Computed values

Calculations on ordered Ga$_{0.5}$Al$_{0.5}$N in P4/mmm, no. 123 with PBEsol yield a lowest Γ-point phonon frequency excluding acoustic modes (imaginary reported as negative) of 223.4 cm-1, an isotropically averaged linear thermal expansion coefficient (TEC) at room temperature of 9.000 ppm/°C, a CTE perpendicular to c at room temperature of 8.935 ppm/°C, an α$_c$ at room temperature of 9.130 ppm/°C, a Grüneisen γ(300 K) of 1.958 and a C$_p$ at room temperature of 37.24 J/(mol K).
With PBEsol, harmonic, at constant volume, we obtain for filled skutterudite LaOs4P12 in Im-3 (element: La) an isochoric heat capacity at T = 298 K from harmonic lattice dynamics (DFT-PBEsol) of 359 J/(mol K).